DFT results

Eliashberg theory (on r2SCAN's linear response, with PBEsol's spin-orbit correction) predicts that cubic P3 Pt1 (No. 204) has a γ (r2SCAN, with SOC correction if any) of 7.21 mJ/(mol K²), a superconducting transition temperature from anisotropic Eliashberg theory in r2SCAN, including any correction for spin-orbit coupling of 7.9 K, a λ of 0.66, an isotropic Eliashberg T_c of 6.6 K, a relative spread of the superconducting gap over the Fermi surface (r2SCAN, with any SOC correction) of 34 % and a London magnetic penetration depth of the defect-free crystal of 104 nm. DFT-r2SCAN gives monoclinic O8 Sn1 W2 (No. 13) (temperature: 300 K) a cubic anharmonicity of the forces at classical thermal amplitudes as a percentage of the harmonic term of 13, a four-phonon share of heat-carrying phonon scattering in per cent of 4 and a coherences' conductivity κ_C as a percentage of total lattice thermal conductivity of 3. HSE06 with spin–orbit coupling predicts that monoclinic Ag1 Bi1 S3 Sn1 (No. 11) has a thermoelectric power of the undoped crystal at 600 K with density-of-states scattering of 108 μV/K and a thermoelectric power of the undoped crystal at 900 K with density-of-states scattering of 29 μV/K. DFT-HSE06 predicts that Ga on the Ca site in orthorhombic Ba1 Ca1 Ga4 O8 (No. 44) has a (-/+) defect level above the top of the valence band of 4.01 eV and a (-/+) defect level below the bottom of the conduction band of 0.91 eV. r2SCAN with spin–orbit coupling gives neltnerite (CaMn₆SiO₁₂) a μ₀M_spin of 1.31 T. DFT-r2SCAN predicts that orthorhombic Pd1 Rh1 Ru1 Ta1 (No. 47) has a single-crystal elastic constant C44 of 176 GPa, a single-crystal elastic constant C55 of 188 GPa and a single-crystal elastic constant C66 of 199 GPa. DFT-r2SCAN predicts that hexagonal Ge1 Si2 Ti6 (No. 189) has a ΔE_f of -0.70 eV per atom. DFT-r2SCAN gives LaMgPt2Ga2 (P-3m1) (remark: metallic, and in good metals electrons carry most of the heat) a K/G of 4.50, a speed of longitudinal sound waves of 3.77 km/s, a shear wave velocity of 1.56 km/s, a mean sound velocity v_m of 1.77 km/s, a θ_Debye of 195 K and an amorphous limit of the lattice thermal conductivity of 0.53 W/(m·K). r2SCAN+rVV10 predicts that a-Ge–Si–Te (50 at.% Ge, 11 at.% Si and 39 at.% Te) (remark: a learned potential made the glass) has a ρ of 5.13 g/cm³. HSE06 with spin–orbit coupling predicts that conduction electrons in triclinic PbC₄NH₅S₂ (No. 2) has a (PF/τ)_max (300 K) of 13 ×10¹⁰ W/(m K² s), a (PF/τ)_max (600 K) of 18 ×10¹⁰ W/(m K² s) and a (PF/τ)_max (900 K) of 17 ×10¹⁰ W/(m K² s). DFT-r2SCAN gives TiFeP (P21/m) an average Bader charge of Ti of 1.41 e, an average Bader charge of Fe of 0.06 e and an average Bader charge of P of -1.48 e. r2SCAN+rVV10 with HSE06 band edges gives orthorhombic Ag₃PS₄(100) covered by tetragonal ZrO₂(101) a valence band lineup (ZrO₂ measured from Ag₃PS₄) of -2.38 eV and a conduction band lineup (ZrO₂ measured from Ag₃PS₄) of 1.01 eV. r2SCAN with HSE06 band edges predicts that a Pr dopant on a Th site in hexagonal F6 Rb2 Th1 (No. 189) (remark: further charges may be stable) has a number of unpaired non-4f electrons (q = 0) of 1 and a number of unpaired non-4f electrons (q = -1) of 0.00. DD-r2SCANH+SOC predicts that orthorhombic Bi1 In1 O7 Y2 (No. 40) has a theoretical minimum vertical band gap of 3.637 eV. DFT-r2SCAN gives orthorhombic Al4 Ba1 Pd2 Sr1 (No. 38) a maximum ρλ over the transport axes of 24.9 ×10⁻¹⁶ Ω m². DFT-r2SCAN predicts that Ba4SrPu3O12 (Im-3m) has a volume per atom of 17.2 Å³ per atom.